First-principles data

r2SCAN meta-GGA predicts that Ba3Pd2 [R-3] has a distance between nearest palladium atoms of 2.95 angstrom and a NN Ba–Pd separation of 3.25 angstrom.
r2SCAN meta-GGA predicts that CoNi2Si [#123] has a NN Co–Si separation of 2.43 angstrom and a distance between nearest nickel atoms of 2.43 angstrom.
r2SCAN meta-GGA gives Zn2Pt2NiCoTi2 [#115] a NN Co–Zn separation of 2.61 angstrom, a NN Pt–Zn separation of 2.61 angstrom, a NN Ti–Ni separation of 2.61 angstrom and a NN Ti–Pt separation of 2.61 angstrom.
r2SCAN+rVV10 gives Ag2TlIBr2 [#11] a NN Ag–Br separation of 2.69 angstrom, a NN Ag–I separation of 2.88 angstrom and a NN Tl–Br separation of 3.17 angstrom.
r2SCAN meta-GGA predicts that TaRhPt2 [I4/mmm] has a distance between nearest platinum atoms of 2.75 angstrom and a NN Ta–Rh separation of 2.75 angstrom.
r2SCAN meta-GGA gives Sc2HfCu3 [Cmmm] a NN Hf–Cu separation of 2.73 angstrom and a NN Sc–Cu separation of 2.80 angstrom.
r2SCAN meta-GGA predicts that Rh4KS8 [#12] has a NN Rh–S separation of 2.30 angstrom and a NN K–S separation of 3.00 angstrom.
r2SCAN+U predicts that LiMnAsO7C [#4] has a NN C–O separation of 1.22 angstrom, a NN As–O separation of 1.67 angstrom, a NN Mn–O separation of 1.86 angstrom and a NN Li–O separation of 1.91 angstrom.